Simulation summary

compound & space group & theory & result \\
\hline
orthorhombic In₃AuTe₅ & C222 & r2SCAN+rVV10 & cell volume (36 atoms) 1230 Å³ \\
tetragonal UYO₄ & P4/mmm & r2SCAN meta-GGA & unit cell volume (Z = 1) 75.84 Å³ \\
orthorhombic V₂ZrTaN₄ & Pmm2 & optPBE-vdW & volume of the conventional unit cell (Z = 1) 82.87 Å³ \\
hexagonal Na₂K₄AsSb & P6̄m2 & r2SCAN+rVV10 & cell volume V 274.1 Å³; number of atoms in the cell 8; volume per atom 34.27 Å³ \\